Computed values

Ca₄P₆N₁₂S (I4̄3m) by r2SCAN -> formation energy from the elements -1.17 eV atom⁻¹
Ba₂PdZn₃Ge₄ (P4̄m2) by r2SCAN -> mean atomic volume 21.5 Å3/atom
SrSnN₂ (I4̄2d) by r2SCAN -> density ρ 5.72 g/cm^3, signed distance to the hull of all other phases (positive above) 0 meV/atom, cohesive energy 4.15 eV atom⁻¹
NbIr₃ (Pm3̄m), Mg_Ir, substituted fraction x = 1/24 by PBEsol -> energy of substitution 1.26 eV
Cs₂TeO₂F₄ (C2/m) by r²SCAN shifted to the HSE06 gap -> refractive index at 28° from [001] at a wavelength of 589 nm 1.56, refractive index along the b axis at 589 nm 1.58, principal refractive index at 589 nm (31° from a) 1.66
ZrMoS₄ (Pm), under biaxial strain of -1.5% in the (001) plane by GFN1-xTB (tight binding) (remark: doubtful: it relaxed to a cell whose proportions differ from the given one's by over 8%) -> lowest ω_opt(Γ) (< 0 if imaginary) 106.5 cm^-1
HfSnSe₂Te₂ (Pm) by r²SCAN+D3(BJ) -> mean atomic volume 29.4 Å3/atom
CsCdZnCl₅ (C2/c) by r²SCAN+rVV10 -> electric field gradient Vzz at Cs 6.58 ×10²¹ V/m², asymmetry parameter of the electric field gradient at Cs 0.01, magnitude of e²qQ/h at the Cs site 0.545 MHz, Cs NQR frequency ν_NQR (highest line) 0.117 MHz, electric field gradient Vzz at Cd -10.3 ×10²¹ V/m², asymmetry parameter of the electric field gradient at Cd 0.71
I4/mmm WSi2(110) on Imma MgB7(001) by r²SCAN+rVV10 (remark: this method failed a lab check: work of separation) -> work of separation 2.78 J/m²
BaCaGaF7 (P2/c) by r²SCAN + SOC -> r2SCAN band gap with spin-orbit coupling 7.12 eV
Cr(110) on Ga2O3(11−20) (corundum structure) by r²SCAN+rVV10 with HSE06 band edges -> Ec − EF at the interface 0.00 eV
V₂In (I4/mmm) by HSE06 -> density of states N(E) averaged over approximately EF ± 0.2 eV 0.434 states/eV per atom, average vF 5.499 10⁵ m/s, G_Hill 96.94 GPa, Young's modulus E in the Hill approximation 239.2 GPa, elastic tensor component C11 267.0 GPa, elastic tensor component C12 118.7 GPa